First-principles data

CuPt2F12 (P-1) / r2SCAN+rVV10 / energy above hull 0.0 meV/atom / cohesive energy 3.29 eV/atom / states at Fermi level 0.55 per eV per atom / unenhanced Sommerfeld coefficient 19.5 mJ/(mol K²) / density 6.32 g/cm³ / formation energy with spin-orbit coupling -1.520 eV/atom
orthorhombic Ni5AlAs2 (No. 71) / r²SCAN / energy above hull 67 meV/atom / cohesive energy 4.39 eV/atom / states at Fermi level 0.69 per eV per atom / unenhanced Sommerfeld coefficient 13.04 mJ/(mol K²) / density 7.76 g/cm³
CaHfZn2 (P4/mmm) / r²SCAN / energy above hull 63 meV/atom / cohesive energy 3.04 eV/atom / states at Fermi level 0.38 per eV per atom / unenhanced Sommerfeld coefficient 3.56 mJ/(mol K²) / density 7.11 g/cm³ / formation energy with spin-orbit coupling -0.194 eV/atom
triclinic KAg2CuCl6 (No. 1) / r2SCAN+rVV10 / energy above hull 53 meV/atom / cohesive energy 2.91 eV/atom / states at Fermi level 0.30 per eV per atom / unenhanced Sommerfeld coefficient 7.2 mJ/(mol K²) / density 3.66 g/cm³